Within r2SCAN+rVV10, cubic BaNbO₃(100) on top of cubic TaN(100) is found to have a work of separation of 2.01 J m-2, a d_min (film–substrate) of 2.09 angstrom and a contact potential Vc of -0.629 eV.

C2/m SrBi2O4(100) on P42/mnm MgF2(110) was studied in r2SCAN+rVV10, where its work of separation equals 0.407 J m-2, its d_min (film–substrate) equals 2.08 angstrom and its potential step due to the interface dipole equals -1.75 eV.

Within r2SCAN+rVV10, cubic Si(100) on top of TiSi2-type RuAl₂(001) is found to have a work of separation of 2.78 J m-2, a d_min (film–substrate) of 2.27 angstrom and a potential step due to the interface dipole of 0.05 eV.

cubic PbS(110) on top of ferroelectric orthorhombic HfO₂(110) was studied in r2SCAN+rVV10, where its work of separation equals 0.96 J m-2, its d_min (film–substrate) equals 2.33 angstrom and its potential step due to the interface dipole equals 0.35 eV.

Within r2SCAN+rVV10, Mo(110) on ε-TaN-structured TaN(101̄1) is found to have a work of separation of 4.10 J m-2, a work of adhesion Wad (at most 2γ_metal) of 4.10 J m-2, an angle of contact of 77.6 deg and an interfacial distance of 1.49 angstrom.

tetragonal Ba₂ZrO₄(001) on top of cubic GaSb(110) was studied in r2SCAN+rVV10, where its work of separation equals 0.269 J m-2, its d_min (film–substrate) equals 3.56 angstrom and its potential step due to the interface dipole equals -0.456 eV.

cubic CoSi(110) on top of tetragonal HfO₂(100) was studied in r2SCAN+rVV10 (remark: this method failed a lab check: work of separation), where its work of separation equals 1.41 J m-2.

In(101) on CaMoO4(112) (scheelite structure) was studied in r2SCAN+rVV10 (remark: this method failed a lab check: a work of adhesion's change between two substrates), where its work of separation equals 0.40 J m-2, its work of adhesion Wad (at most 2γ_metal) equals 0.40 J m-2 and its angle of contact equals 103 deg.

Within r2SCAN+rVV10, fluorite ThO₂(110) on top of orthorhombic LiC(011) is found to have a work of separation of 1.29 J m-2, a d_min (film–substrate) of 1.79 angstrom and a potential step due to the interface dipole of -0.749 eV.

WC-type MoP(101̄0) on top of cubic Ag₂O(110) was studied in r2SCAN+rVV10 (remark: this method failed a lab check: work of separation), where its work of separation equals 1.82 J m-2.

zinc-blende BeTe(110) on top of rhombohedral KLaS₂(101̄4) was studied in r2SCAN+rVV10, where its work of separation equals 0.35 J m-2, its d_min (film–substrate) equals 2.06 angstrom and its potential step due to the interface dipole equals 0.83 eV.

Within r2SCAN+rVV10, hexagonal Nb₅N₆(0001) on top of monoclinic Nb₂Se(100) is found to have a work of separation of 1.76 J m-2, a d_min (film–substrate) of 2.56 angstrom and a contact potential Vc of -0.529 eV.